Simulation summary

## cubic Ni6Sc12P in Im-3
r2SCAN meta-GGA results
volume of the unit cell (Z = 2): 707.9 Å³

## tetragonal MgCd2S3 in I4/mmm
SevenNet-l3i5 (machine-learned potential) results
unit cell volume (12 atoms): 240.4 Å³

## cubic barium indium tantalate in Fm-3m
r2SCAN+U results
cell volume V: 572.8 Å³
number of formula units Z: 4
volume per atom: 14.32 Å³

## rhombohedral Sc4ZnMgO8 in R3m
r2SCAN meta-GGA results
unit cell volume (hexagonal axes, 42 atoms): 495.7 Å³

## Pr3ZnPO4 in R-3m
r2SCAN meta-GGA results
unit cell volume (hexagonal axes, 54 atoms): 935.3 Å³

## GeBiSbTe4 in R3m
rev-vdW-DF2 results
unit cell volume (hexagonal axes, Z = 3): 669.9 Å³

## V2MoIn in P4/mmm
r2SCAN meta-GGA results
unit cell volume: 63.96 Å³
number of atoms in the cell: 4

## TiSi2-type Al2Ru
PET-OMat-S (machine-learned potential) results
unit cell volume (24 atoms): 338.1 Å³

## trigonal Rh3P3ICl5 in P31m
r2SCAN+D3(BJ) results
conventional cell volume (Z = 1): 251.5 Å³
volume per atom: 20.96 Å³

## InGaSb2 in Pm
DFT (PBEsol) results
unit cell volume: 126.3 Å³
number of atoms in the cell: 4

## tetragonal beryllium orthovanadate in P-4
r2SCAN meta-GGA results
cell volume (Z = 1): 133.1 Å³

## BaHgSe2 in I4/mcm
r2SCAN+rVV10 results
unit cell volume: 505.4 Å³
number of atoms in the cell: 16

## PbZnF4 in Cmc21
r2SCAN meta-GGA results
conventional cell volume: 333.4 Å³
number of formula units Z: 4

## Au2Ge3 in P63/mmc
r2SCAN meta-GGA results
unit cell volume (10 atoms): 200.2 Å³
volume per atom: 20.02 Å³

## orthorhombic Ni2GeSi in Pmc2_1
DFT (PBEsol) results
unit cell volume: 99.80 Å³
number of formula units Z: 2

## MnAs3O9 in C2221
r2SCAN+U results
unit cell volume: 647.4 Å³
number of formula units Z: 4

## orthorhombic Zn3CdS2Te2 in Cmm2
AM05 results
unit cell volume: 399.8 Å³
number of atoms in the cell: 16

## chalcopyrite magnesium silicon diphosphide
optB88-vdW results
conventional cell volume: 337.5 Å³
number of formula units Z: 4
volume per atom: 21.10 Å³

## hexagonal triiron carbide in P6_322
r2SCAN meta-GGA results
volume of the unit cell: 81.36 Å³
number of formula units Z: 2
volume per atom: 10.17 Å³

## BaMg2Zn2 in Cmmm
r2SCAN+SOC results
volume of the conventional unit cell: 259.6 Å³
number of atoms in the cell: 10

## trigonal SnHf2S6 in P-3m1
PBE+D3(BJ) results
cell volume V: 196.8 Å³
number of formula units Z: 1
volume per atom: 21.86 Å³

## tetragonal Ga3Al3Ni4Mo2 in I4/mmm
MACE-MPA-0 (machine-learned potential) results
cell volume: 315.8 Å³
number of formula units Z: 2

## hexagonal VRbCl3 in P6_3/mmc
DFT (PBEsol) results
remark: not the ground state
conventional cell volume: 242.3 Å³
number of formula units Z: 2
volume per atom: 24.23 Å³

## tetragonal Al6Fe3Nb in P4mm
r2SCAN meta-GGA results
cell volume V (Z = 2): 266.6 Å³

## HgZnTe2 in R3m
PET-MAD-S 1.6 (machine-learned potential) results
conventional cell volume (hexagonal axes, 12 atoms): 382.9 Å³
volume per atom: 31.91 Å³

## rhombohedral CoMgGd2O6 in R-3
r2SCAN+U results
unit cell volume (hexagonal axes): 324.9 Å³
number of atoms in the cell: 30

## cubic MgPt3 in Pm-3m
OFR2 results
cell volume: 59.85 Å³
number of atoms in the cell: 4
volume per atom: 14.96 Å³

## tetragonal ZrHf5As8 in I-4
DFT (PBEsol) results
unit cell volume: 519.2 Å³
number of formula units Z: 2

## tetragonal ThSbSe in P4/nmm
r2SCAN meta-GGA results
cell volume V (Z = 2): 161.5 Å³

## orthorhombic Fe2NiF8 in Immm
DFT (PBE) results
volume of the unit cell (22 atoms): 277.4 Å³

## tetragonal AlRuCo in I4mm
revTPSS results
volume of the unit cell (Z = 2): 74.51 Å³

## monoclinic Al2La2SiGeO10 in C2
SevenNet-l3i5+D3(BJ) (machine-learned potential) results
conventional cell volume: 376.3 Å³
number of atoms in the cell: 32
volume per atom: 11.76 Å³